DFT results

LiGaSi2O6 (space group C2/c), Mg on Li's site, in the growth that favours it most by r2SCAN with HSE06 band edges (remark: The perfect crystal gains by a distortion that a defect or a carrier set off in another calculation, so it is probably unstable at 0 K, and these numbers are for the undistorted form) -> defect formation energy of the +1 charge state for E<sub>F</sub> at the valence band edge -3.63 eV, defect formation energy of the -1 charge state for E<sub>F</sub> at the valence band edge 8.47 eV
monoclinic Sc<sub>2</sub>S<sub>3</sub> (space group C2/m), nitrogen substitutional on sulfur, site 4i at 0.26 0 0.76, in the growth that favours it most by r2SCAN with HSE06 band edges -> defect formation energy of the +1 charge state for E<sub>F</sub> at the valence band edge 1.91 eV, defect formation energy of the -1 charge state for E<sub>F</sub> at the valence band edge 2.57 eV
triclinic Cu<sub>2</sub>ZnSnSeS<sub>3</sub> (space group P1), fluorine substitutional on selenium, in the growth that favours it most by r2SCAN with HSE06 band edges (remark: further charges may be stable) -> defect formation energy of the +1 charge state for E<sub>F</sub> at the valence band edge 0.62 eV, defect formation energy of the -1 charge state for E<sub>F</sub> at the valence band edge 2.02 eV
CuGaOS (space group P21/c), N on O's site, in the growth that favours it most by r2SCAN with HSE06 band edges -> defect formation energy of the 0 charge state for E<sub>F</sub> at the valence band edge 2.26 eV, defect formation energy of the -1 charge state for E<sub>F</sub> at the valence band edge 2.39 eV
ScAl3C3 (space group P63/mmc), Si on Al's site, site 2c at 1/3 2/3 0.25, in the growth that favours it most by r2SCAN with HSE06 band edges (remark: further charges may be stable) -> defect formation energy of the +1 charge state for E<sub>F</sub> at the valence band edge -0.56 eV, defect formation energy of the 0 charge state for E<sub>F</sub> at the valence band edge 0.18 eV
tetragonal CaAl<sub>2</sub>Te<sub>4</sub> (space group P4/nbm), silicon substitutional on aluminum, site 2c at 0.75 0.25 0, in the growth that favours it most by r2SCAN+rVV10 with HSE06 band edges -> defect formation energy of the +1 charge state for E<sub>F</sub> at the valence band edge -0.51 eV
Ba2CaAl2P4 (space group C2/m), Al on Ca's site, in the growth that favours it most by r2SCAN+rVV10 with HSE06 band edges -> defect formation energy of the +1 charge state for E<sub>F</sub> at the valence band edge 0.26 eV, defect formation energy of the 0 charge state for E<sub>F</sub> at the valence band edge 1.25 eV
monoclinic K<sub>3</sub>Al<sub>2</sub>As<sub>3</sub> (space group P2<sub>1</sub>/m), arsenic monovacancy, site 2e at 0.67 0.25 0.26, in the growth that favours it most by r2SCAN+rVV10 with HSE06 band edges -> defect formation energy of the +3 charge state for E<sub>F</sub> at the valence band edge 0.09 eV, defect formation energy of the +1 charge state for E<sub>F</sub> at the valence band edge -0.14 eV, defect formation energy of the 0 charge state for E<sub>F</sub> at the valence band edge 1.39 eV, defect formation energy of the -1 charge state for E<sub>F</sub> at the valence band edge 3.04 eV, defect formation energy of the -2 charge state for E<sub>F</sub> at the valence band edge 5.13 eV, defect formation energy of the -3 charge state for E<sub>F</sub> at the valence band edge 7.49 eV